With hybrid DFT (HSE06), we obtain for an interstitial carbon atom (C_i) in Ta2O5 glass (remark: this method failed its lab check; a learned potential made the glass) a σ of ε(+4/+3) − E_VBM over sites of 0.28 eV, a σ of ε(+3/+2) − E_VBM over sites of 0.39 eV, a σ of ε(+2/+1) − E_VBM over sites of 0.33 eV, a σ of ε(-1/-2) − E_VBM over sites of 0.30 eV, a σ of ε(-2/-3) − E_VBM over sites of 0.41 eV and a σ of ε(-3/-4) − E_VBM over sites of 0.55 eV.